Computed values

According to r²SCAN, LuZr3 (space group Pm-3m) has a crystallographic density Dx of 7.65 g/cm3, a cohesive energy (E_coh) of 5.24 eV per atom and a N(EF) of 1.57 per eV per atom. At the r2SCAN+rVV10 level, platinum tin telluride (PtSnTe) (space group Pmn2₁) shows a crystallographic density Dx of 10.20 g/cm3, a cohesive energy (E_coh) of 4.59 eV per atom and a N(EF) of 0.129 per eV per atom. At the r²SCAN level, lead nickel fluoride (PbNi₂F₆) (space group R32) shows an E_f of -2.3 eV per atom. According to r2SCAN+rVV10, Cd(OH)Br (space group P3m1) has a crystallographic density Dx of 5.44 g/cm3, an energy relative to the most stable decomposition products of 0 meV per atom and a cohesive energy (E_coh) of 3.15 eV per atom. At the PBEsol level, InGa2Sb3 (space group I-4m2) shows an incompressibility of 48 GPa. At the HSE06 level, dysprosium metaborate (space group C2) (remark: 4f levels left out) shows a calculated minimum direct band gap of 6.88 eV. According to r²SCAN, BaCu5S4 (space group Cm) has an E_f of -0.7 eV per atom. According to r2SCAN+rVV10, magnesium cadmium selenide (MgCd₄Se₅) (space group I4̄) has a volume per atom of 28 A^3/atom. At the HSE06 level, Ba2TcO4 (space group C2/m) shows a calculated electronic band gap of 1.9 eV. At the r²SCAN level, barium magnesium phosphide (Ba₂MgP₂) (space group Ibam) shows a volume per atom of 30 A^3/atom. At the HSE06 level, hexagonal lithium antimonide shows a calculated electronic band gap of 0.0 eV. In experiments on it, the band gap is 1.0 eV (α, Na3As type, thermal gap, approximate). At the SevenNet-0+D3(BJ) (machine-learned potential) level, a freestanding sheet of arsenic triselenide (space group P2₁/c) (N = 3 layers) shows a cleavage energy of 0.5 J/m². According to r²SCAN, rubidium palladium hydride (Rb₂PdH₄) (space group P4₂/mnm) has a crystallographic density Dx of 3.17 g/cm3, an energy relative to the most stable decomposition products of -33 meV per atom and a cohesive energy (E_coh) of 2.48 eV per atom. According to PBE+D3(BJ), a freestanding sheet of copper aluminum sulfide (CuAl₂S₄) (space group R3m) (N = 2 layers) has a cleavage energy of 0.8 J/m². According to HSE06, AuCs₆SbTe (space group P6̄) has a calculated minimum direct band gap of 0.98 eV. At the the learned potential PET-OMATPES, at its own relaxed structure and not DFT's level, As₃C₅U₆ (space group C2/m) shows a MLIP-relaxed volume of 18.28 A^3/atom, a formation energy from a machine learning potential at its own optimized geometries of -0.636 eV per atom and a formation energy with respect to competing phases, with relaxations and energies from the same ML interatomic potential of 32 meV per atom. According to r²SCAN, C₄CdMgN₄Se₄ (space group P1̄) has a low-frequency dielectric constant of 10. At the r2SCAN+U level, silver chromium rhenium oxide (Ag₂CrReO₆) (space group R3̄) shows a crystallographic density Dx of 8.21 g/cm3 and an energy relative to the most stable decomposition products of 155 meV per atom. At the rev-vdW-DF2 level, Br₃ISi (space group R3m) shows a net spin moment of 0.0 Bohr magnetons per atom. At the r²SCAN level, LiPd2Ag2 (space group R-3m) shows a crystallographic density Dx of 9.39 g/cm3, an energy relative to the most stable decomposition products of 44 meV per atom, a cohesive energy (E_coh) of 3.28 eV per atom and a N(EF) of 0.36 per eV per atom. At the r2SCAN+rVV10 level, niobium oxide dibromide (space group C2) shows a crystallographic density Dx of 4.89 g/cm3, an energy relative to the most stable decomposition products of -40 meV per atom and a cohesive energy (E_coh) of 4.92 eV per atom. According to r²SCAN, barium thorium fluoride (BaThF₆) (space group P6̄m2) has a high-frequency dielectric constant ε∞ of 2.62, a min ω_opt(Γ) of 46 1/cm and a highest phonon frequency at Γ with the non-analytical term correction of 510 1/cm. At the r²SCAN level, Ti5Si3B (space group P63/mcm) shows an E_f of -0.8 eV per atom. According to r²SCAN, lithium magnesium nickel boride (LiMgNi₂B₂) (space group P6₂22) (non-spin-polarized) has a crystallographic density Dx of 4.66 g/cm3, a cohesive energy (E_coh) of 4.42 eV per atom and a N(EF) of 0.303 per eV per atom. At the HSE06 level, actinium iron palladium oxide (Ac₂FePdO₆) (space group C2/m) shows a calculated electronic band gap of 1.2 eV. At the phonons alone in r2SCAN, at 300 K level, SrBeSi (space group P63/mmc) shows an electron MFP at room temperature from r²SCAN of 11.2 nm. At the PET-OMAD-S (machine-learned potential) level, cadmium zinc telluride (CdZnTe₂) (space group R3m) shows a volume per atom of 31 A^3/atom. According to r2SCAN with spin-orbit coupling, Ag₂GeS₄Sr (space group I222) has a r2SCAN spin splitting at the valence band maximum of 1 meV, a r2SCAN-calculated Rashba SOC parameter α of the VB edge of 0.06 eV Å, a proportion of spin along one axis at the top of the valence band (r2SCAN meta-GGA) of 70 %, a r2SCAN overall share of valence-band-edge spins along a single axis of 70 % and a r²SCAN spin-splitting energy ΔE at the CBM of 0.000 meV. According to r2SCAN+U, potassium titanium fluoride (KTiF₄) (space group P2₁/m) has a maximum local moment m_max of 0.70 μ_B, a μ0M of 0.00 T and an energy of the lowest non-ferromagnetic order relative to the ferromagnetic state of -9 meV per magnetic atom. At the r2SCAN+D4 level, C₅H₂N₃Cl (space group P1) shows an energy relative to the most stable decomposition products of 519 meV per atom. According to r²SCAN, potassium tetrabromopalladate(II) (space group P4/mmm) has an average electron effective mass of 0.77 m_0. At the PBEsol level, the (010) face of CuIn₂ intermetallic (space group C2/m) (5.2 Å slab) shows a ⟨dNN⟩ of 2.608 Å, a film thickness (nucleus to nucleus) of 3.470 Å and a minimum distance between any two atoms of 2.428 Å.